Calculated properties

When a free-standing 2D crystal of GeSbTe [Pnna, orthorhombic] (1L) is calculated with HISS, the electron effective mass is 1.22 electron masses.

We ran HSE06 + spin-orbit coupling on electrons in NaCuO2 [C2/m] and found that its highest power factor over relaxation time (300 K) is 14 ×10¹⁰ W/(m K² s), its highest power factor over relaxation time (600 K) is 44 ×10¹⁰ W/(m K² s) and its highest power factor over relaxation time (900 K) is 74 ×10¹⁰ W/(m K² s).

We ran r2SCAN meta-GGA on the Cu$_2$CdSiTeS$_3$ (110) surface [Cm, monoclinic] (top layer a half layer of Cd, then S, from the bulk band edges) and found that its surface electron affinity is 4.20 eV.

We ran r2SCAN with HSE06 band edges on a $\mathrm{V_{O}}$ center in rubidium molybdenyl iodate [Pna2$_1$, orthorhombic] (4a position, fractional coordinates 0.06, 0.52, 0.97, equilibrated with the crystal's decomposition phases) (remark: further charges may be stable) and found that its formation energy with Fermi level at valence band top (charge +2) is -2.61 eV and its formation energy with Fermi level at valence band top (charge +1) is 0.01 eV.

We ran r2SCAN meta-GGA on Rb$_2$N$_2$F [C2/m, monoclinic] and found that its computed least direct gap is 0.36 eV.

When AgPSe [Pnma, orthorhombic] is calculated with r2SCAN+rVV10, the shear modulus is 11 GPa and the Young's modulus is 30 GPa.

When amorphous Zr36Ti34Al30 oxide is calculated with r2SCAN+rVV10 (remark: a learned potential made the glass), the density is 4.328 g/cm³, the Young's modulus is 135.244 GPa, the mean coordination of the cations is 5.629, the mean bond length is 1.985 Å and the formation energy is -3.416 eV/atom.

We ran r2SCAN and PBEsol+U on CrO(SeO$_4$) [P$\bar{1}$, triclinic] and found that its electronic permittivity is 13.8, its ionic permittivity is 6.95, its refractive index is 3.71, its birefringence is 3.593, its reflectance below the gap is 0.331 and its electronic polarisability is 16.4 Å³ per formula unit.

We ran r2SCAN meta-GGA on Ca$_3$Au$_4$Zn$_7$ [C2/m, monoclinic] and found that its bulk modulus is 77 GPa.

When Co$_3$Ge [Pm$\bar{3}$m, cubic] is calculated with DFT-LDA (remark: doubtful), the lowest optical phonon at the zone centre (negative if imaginary) is 177.8 cm⁻¹.

When Mo$_3$Rh [Immm, orthorhombic] is calculated with HSE06 hybrid DFT, the computed band gap is 0.00 eV.

We ran r2SCAN meta-GGA on Ca$_2$ScTaO$_6$ [P2$_1$/m, monoclinic] and found that its rms displacement along one axis at 0 K (Ca) is 0.049 Å, its rms displacement along one axis at 0 K (Sc) is 0.040 Å, its rms displacement along one axis at 0 K (Ta) is 0.027 Å and its rms displacement along one axis at 0 K (O) is 0.057 Å.